First-principles data

compound, symmetry, system, functional, remark, result
GST124, R3m, Sb self-interstitial, r2SCAN+rVV10 with HSE06 band edges, further charges may be stable, no. of unpaired e⁻ (charge +3) 0.00; no. of unpaired e⁻ (charge +2) 1; no. of unpaired e⁻ (charge +1) 0.00
inverse spinel magnesium orthostannate, Imma, "missing Mg atom, 4c position, (x, y, z) = (0.25, 0.25, 0.25)", r2SCAN with HSE06 band edges, -, no. of unpaired e⁻ (charge +2) 0.00; no. of unpaired e⁻ (charge 0) 0.00; no. of unpaired e⁻ (charge -1) 1; no. of unpaired e⁻ (charge -2) 0.00
Ba2Ge, Pnma, interstitial Ge, r2SCAN with HSE06 band edges, further charges may be stable, no. of unpaired e⁻ (charge +1) 1; no. of unpaired e⁻ (charge -1) 1
F8Sc2Sr, C2/m, missing Sc atom, r2SCAN with HSE06 band edges, further charges may be stable, no. of unpaired e⁻ (charge +2) 3; no. of unpaired e⁻ (charge +1) 2; no. of unpaired e⁻ (charge -2) 1; no. of unpaired e⁻ (charge -3) 0.00
scheelite-type yttrium orthovanadate, -, H at an interstitial site, r2SCAN with HSE06 band edges, -, no. of unpaired e⁻ (charge +1) 0.00; no. of unpaired e⁻ (charge 0) 1
GeLi2S4Sr, I-42m, missing Li atom, r2SCAN with HSE06 band edges, further charges may be stable, no. of unpaired e⁻ (charge +1) 0.00; no. of unpaired e⁻ (charge 0) 1; no. of unpaired e⁻ (charge -1) 0.00
ordoñezite (zinc antimonate), -, O self-interstitial, r2SCAN with HSE06 band edges, -, no. of unpaired e⁻ (charge +2) 0.00; no. of unpaired e⁻ (charge +1) 1; no. of unpaired e⁻ (charge 0) 0.00
AlCu2InS4, I-4, missing Al atom, r2SCAN with HSE06 band edges, -, no. of unpaired e⁻ (charge 0) 3; no. of unpaired e⁻ (charge -1) 2; no. of unpaired e⁻ (charge -2) 1; no. of unpaired e⁻ (charge -3) 0.00